Simulation summary

At the r2SCAN + spin-orbit coupling level, Sr₆Te₃SeS₂ (C2/m) shows a thermopower of the undoped material at 900 K assuming DOS-proportional scattering of -147 uV/K.
According to HSE06 + spin-orbit coupling, Cd5TeS4 (R3m) has a thermopower of the undoped material at room temperature assuming DOS-proportional scattering of -489 uV/K, a thermopower of the undoped material at 600 K assuming DOS-proportional scattering of -266 uV/K and a thermopower of the undoped material at 900 K assuming DOS-proportional scattering of -196 uV/K.
At the HSE06 + spin-orbit coupling level, YGaTe₃ (yttrium gallium telluride) (Ama2) shows a thermopower of the undoped material at 600 K assuming DOS-proportional scattering of -331 uV/K and a thermopower of the undoped material at 900 K assuming DOS-proportional scattering of -232 uV/K.
At the r2SCAN + spin-orbit coupling level, Cs2Te2 (Pbam) (remark: The undoped crystal's own electrons and holes change the coefficient by 10 μV/K or more up to 10¹⁸ per cm³ at 900 K, and the second set's often at heavier doping and lower temperature too. Those values hang on the gap, and on giving electrons and holes the same relaxation time. r2SCAN usually makes a gap too narrow. HSE06 gives these bands a gap of 1.74 eV) shows a thermopower of the undoped material at 600 K assuming DOS-proportional scattering of 578 uV/K and a thermopower of the undoped material at 900 K assuming DOS-proportional scattering of 296 uV/K.